First-principles data

compound & symmetry & functional & bulk modulus K [GPa] \\
\hline
tetragonal BaF$_6$Pb$_2$ & No. 139 & r2SCAN+U & 71 \\
tetragonal GaLa$_6$Zn & No. 139 & r2SCAN meta-GGA & 34 \\